Task: estimate the optB86b-vdW result for PSe₂ (C2, no. 5).
Answer: magnetic moment 0.00 μB/formula unit

Q: What does r²SCAN give for Co2PS3 (P21)?
A: The total spin moment is 1.00 μB per formula unit.

Task: estimate the r²SCAN result for Y₂AlN₃ (Pnma, no. 62).
Answer: total magnetic moment 0.00 μB per formula unit

Q: What does r²SCAN give for YIr (Pnma, no. 62)?
A: The net magnetic moment per f.u. is 0.00 μ_B.

Task: estimate the LDA result for TiVMo₂O₆ (R3, no. 146) (remark: doubtful; other calculations of this phase find no net moment).
Answer: magnetic moment 1.01 μB/formula unit

Q: What does r²SCAN give for vanadium monoboride (I4₁/amd, no. 141)?
A: The magnetic moment is 0.00 μB per formula unit.

Q: What does r2SCANh give for LaSiBO₅ (P3₁, no. 144)?
A: The total magnetic moment is 0.00 μB per formula unit.

Q: What does r2SCAN+rVV10 give for Sc₄In₂N (I4/mmm, no. 139)?
A: The magnetic moment per formula unit is 0.00 μB.

Task: estimate the r2SCAN+D4 result for La₂O(IO₃)(IO₄) (Pca2₁, no. 29).
Answer: total magnetic moment 0.00 μB per formula unit

Task: estimate the vdW-DF-cx result for HfTiV₂Se₈ (C2/m, no. 12) (remark: another spin order may be lower).
Answer: magnetic moment 2.25 μB per formula unit

Task: estimate the r²SCAN result for Ca₂MgTeO₆ (R3̄, no. 148).
Answer: magnetic moment per formula unit 0.00 μB

Q: What does PBEsol give for MnN₂S₂ (P3̄m1, no. 164) (remark: another spin order may be lower)?
A: The magnetic moment per formula unit is 2.95 μB.

Q: What does rev-vdW-DF2 give for Sn3P2 (R-3m)?
A: The total magnetic moment is 0.00 μB per formula unit.

Q: What does HSE06 give for MoRu3Co2 (P-6m2) (remark: another spin order may be lower)?
A: The total magnetic moment is 6.40 μB per formula unit.

Task: estimate the PBE result for Co₂Ni₂Cu (R3m, no. 160).
Answer: net magnetic moment 4.27 μB per formula unit

Q: What does WC give for TiCrIr₆ (P4/mmm, no. 123) (remark: another spin order may be lower)?
A: The magnetic moment per formula unit is 0.65 μB.

Q: What does r²SCAN give for ZnSnS₂ (Pbca, no. 61)?
A: The magnetic moment is 0.00 μB/formula unit.

Q: What does r²SCAN give for SbO(AsO₄) (C2/c, no. 15)?
A: The magnetic moment per formula unit is 0.00 μB.

Q: What does PBEsol+SOC give for TaNbCo4 (P-3m1) (remark: another spin order may be lower)?
A: The total magnetic moment per formula unit is 2.41 μB.

Q: What does r²SCAN give for Ag₂MnGaS₄ (I4̄, no. 82)?
A: The total magnetic moment is 4.0 μB/formula unit.

Q: What does r²SCAN give for Zr₄C₃Bi₂ (P3̄m1, no. 164)?
A: The magnetic moment is 0.00 μB/formula unit.

Q: What does r2SCAN+U give for FeVSiO5 (C2/c)?
A: The total magnetic moment is 3.00 μB per formula unit.

Q: What does PBEsol give for FePtO₄ (Imm2, no. 44)?
A: The total magnetic moment per formula unit is 0.00 μB.

Task: estimate the r2SCAN+rVV10 result for In₂ClF (Pmc2₁, no. 26).
Answer: total spin moment per formula unit 0.00 μB